Computed values

Formula & Case & Functional & Surface energy [J/m²] \\
\hline
μ-Ta6Ni7 & (0001) surface & r2SCAN+rVV10 & 2.79 \\